| Compound | Space group | Theory | R(450 nm) [%] | R(550 nm) [%] | R(633 nm) [%] | R(650 nm) [%] |
|---|---|---|---|---|---|---|
| CaZn₂Sn₂ | P2₁/m, monoclinic | DFT (r2SCAN) | 62 | 57 | 53 | 54 |
| Li₄BaAg₂ | P4₂/mnm, tetragonal | DFT (r2SCAN) | 55 | 74 | 79 | 79 |
| La2Au3Al4Sb | P-4m2 | DFT (r2SCAN) | 55 | 54 | 52 | 52 |
| Cu₅Ga₆ | Immm, orthorhombic | DFT (r2SCAN) | 80 | 81 | 79 | 79 |
| TiAs₂ | I4/mcm, tetragonal | DFT (r2SCAN) | 47 | 54 | 54 | 52 |
| BaNi6Al12 | R-3m | DFT (r2SCAN) | 55 | 59 | 61 | 61 |
| HfNbBi | C2/m | DFT (r2SCAN) | 49 | 51 | 52 | 51 |
| Ni₇InGe₂ | I4/mmm, tetragonal | DFT (r2SCAN) | 49 | 56 | 62 | 63 |
| La₇Rh₅ | C2/m, monoclinic | DFT (r2SCAN) | 50 | 52 | 52 | 52 |
| Sc₅Cu₄Ag | P4/mmm, tetragonal | DFT (r2SCAN) | 30 | 37 | 48 | 51 |
| Zn₁₇Ga₂ | R-3m, rhombohedral | DFT (r2SCAN) | 85 | 84 | 82 | 83 |
| V4NiGa | Cmmm | DFT (r2SCAN) | 53 | 52 | 57 | 58 |
| Mg₂BiN | R-3m, rhombohedral | DFT (r2SCAN) | 42 | 23 | 58 | 61 |
| Ba₂PdPt₃Zn₄ | P-4m2, tetragonal | DFT (r2SCAN) | 49 | 50 | 60 | 61 |
| C14 TiCr₂ | P6₃/mmc, hexagonal | DFT (r2SCAN) | 59 | 61 | 62 | 63 |
| Ta₃AsSe₃ | P6₃/m, hexagonal | DFT (r2SCAN) | 35 | 41 | 43 | 44 |